First-principles data

According to r2SCAN, BaMgPdZn2 (Imm2) has a plasma frequency ωp of 4.71 eV, a vF,rms of 6.43 ×10⁵ m/s, a ρλ of 15.6 ×10⁻¹⁶ Ω m², a plasma frequency along the direction where it is lowest of 4.13 eV, a maximum plasma frequency of 5.08 eV and a resistivity–mean free path product along the best axis of 13.4 ×10⁻¹⁶ Ω m².

At the r2SCAN level, the La-Mg-Au-Ga compound LaMgAu2Ga2 (P-3m1) shows a second-order elastic constant C11 of 171 GPa, a second-order elastic constant C12 of 85.2 GPa, a second-order elastic constant C13 of 49.0 GPa, a second-order elastic constant C33 of 123 GPa, a second-order elastic constant C44 of 32.9 GPa and a second-order elastic constant C14 of 5.9 GPa.

According to rigid-ion Morse (force field), TiSiO4 (I-4) (+3% biaxial strain in the (001) plane) has a strain energy Es of 9.485 meV/atom and a ⟨σ∥⟩ (tension positive) of 2.498 GPa.

According to r2SCAN, the yttrium rhodium copper silicide Y2Rh2CuSi3 (Amm2) has an ε″ (interband, 0.5 eV) of 41, an ε″ (interband, 0.75 eV) of 38, an ε″ (interband, 1 eV) of 25, an ε″ (interband, 1.25 eV) of 22, an ε″ (interband, 1.5 eV) of 20 and an ε″ (interband, 2 eV) of 14.

According to r2SCAN, Cr2MnIrN (Pmm2) has a magnitude of ms(Mn) with SOC of 2.98 μ_B.

According to r2SCAN, the Ba-Au-Zn-Sn compound BaAu2ZnSn (I-4m2) has a number of 5s electrons per tin atom in filled states of 1.7, an occupied Sn 5s band center relative to the Fermi level of -7.38 eV, a number of 5p electrons per tin atom in filled states of 3.4 and an occupied Sn 5p band center relative to the Fermi level of -2.90 eV.

At the r2SCAN+rVV10 level, Cs2Mn3Te4 (Ibam) (at 300 K) shows an upper cut-off frequency enclosing 50% of the integrated spectral thermal conductivity κ(ω) of 30 cm⁻¹ and an upper cut-off frequency enclosing 90% of the integrated spectral thermal conductivity κ(ω) of 64 cm⁻¹.

At the r2SCAN level, Pd5Pt2In2 (C2/m) shows an average interband contribution to Im(ε) in the 800–2500 nm range of 35.

According to r2SCAN+U, MnO8PbS2 (P4_32_12) has a Pb root mean square displacement (1D RMSD) at 0 K of 0.038 Å, a Mn root mean square displacement (1D RMSD) at 0 K of 0.047 Å, a S root mean square displacement (1D RMSD) at 0 K of 0.044 Å and an O root mean square displacement (1D RMSD) at 0 K of 0.067 Å.

According to r2SCAN+rVV10, C14H18BrClN2 (P-1) has a bulk-to-shear modulus ratio of 2.46, a longitudinal wave velocity of 3.36 km s⁻¹, a transverse wave speed cT of 1.73 km s⁻¹, an average sound velocity of 1.93 km s⁻¹, a θD of 271 K and a κph,min of 0.84 W/(m·K).

At the r2SCAN+rVV10 level, the cesium lanthanum neptunium selenide Cs2LaNpSe4 (P-3m1) shows an energy above hull (E_hull) of 1 meV/atom, a cohesive energy (E_coh) of 4.64 eV per atom, a crystal density of 5.71 g/cm3 and a formation energy with SOC of -1.923 eV per atom.

At the r2SCAN+rVV10 level, orthorhombic perovskite GaO3Sm shows a crystal density of 7.87 g/cm3 and an energy above the convex hull of competing phases of -4 meV/atom.